Calculated properties

Task: estimate the HSE06 result for Na2CdSTe (P3m1, #156) (sheared by +1.12% between the [1-100] and [0001] axes).
Answer: theoretical energy band gap 2.18 eV

Q: What does r2SCAN+rVV10 give for BaSn2S3 (Pm)?
A: The theoretical energy band gap is 0.97 eV.

Q: What does r2SCAN give for Ni2Pd2Au (P-3m1, #164)?
A: The theoretical energy band gap is 0.00 eV.

Q: What does LDA give for La4N2O3 (C2/m)?
A: The theoretical energy band gap is 1.53 eV.